Calculated properties

With r2SCAN, we obtain for Mn8CoPt7 (I4/mmm) a unit cell volume (Z = 2) of 460.5 Å³.
With PBEsol, we obtain for Mn5Fe3Co4Sn2Si2 (I-42m, no. 121) a volume of the unit cell of 374.7 Å³ and a number of atoms in the cell of 32.
With PET-OMat-S (machine-learned potential), we obtain for Hf2MoSi2 (P4/mbm, no. 127) a unit cell volume (Z = 2) of 167.4 Å³ and a volume per atom of 16.74 Å³.
With HSE12s, we obtain for Nb2Mo5 (I4/mmm, no. 139) a volume of the conventional unit cell of 223.2 Å³, a number of atoms in the cell of 14 and a volume per atom of 15.94 Å³.
Calculations on CuInNCl (R3m, no. 160) with optB88-vdW yield a cell volume (hexagonal axes, 12 atoms) of 194.6 Å³.
With HSE06, we obtain for CrF3 (chromium(III) fluoride) (Imma, no. 74) a cell volume of 206.1 Å³, a number of formula units Z of 4 and a volume per atom of 12.88 Å³.
Calculations on MoSi2-type Hf2Cu (I4/mmm, no. 139) with HSE06+D3 yield a unit-cell volume (6 atoms) of 108.2 Å³ and a volume per atom of 18.03 Å³.
With r2SCAN, we obtain for Ba3Eu2MoO9 (C2/m, no. 12) a unit cell volume of 479.1 Å³ and a number of formula units Z of 2.
With r²SCAN+D3(BJ), we obtain for CuC2N2O2 (P-1, no. 2) (remark: not the ground state) a unit-cell volume of 87.14 Å³ and a number of formula units Z of 1.
With r2SCAN, we obtain for Cs3NbO2(O2)2 (P-42m, no. 111) a volume of the conventional unit cell (Z = 2) of 440.4 Å³.
With PET-OMat-S (machine-learned potential), we obtain for PtAuZn (I4mm, no. 107) a conventional cell volume of 94.73 Å³ and a number of atoms in the cell of 6.
Calculations on CaPo (calcium polonide) (Fm-3m, no. 225) with r2SCAN yield a unit cell volume of 280.1 Å³ and a number of atoms in the cell of 8.
With r²SCAN+rVV10, we obtain for KYCdCl6 (P-31c, no. 163) a conventional cell volume of 532.3 Å³ and a number of atoms in the cell of 18.
Calculations on B4NP2As (P3m1) with HSE06 yield a unit cell volume (8 atoms) of 85.28 Å³.
Calculations on Pt2In3 (P-3m1, no. 164) with PBEsol yield a cell volume of 99.07 Å³ and a number of formula units Z of 1.
With PBEsol, we obtain for SrCu2Al3 (P6/mmm) a conventional cell volume of 105.7 Å³ and a number of atoms in the cell of 6.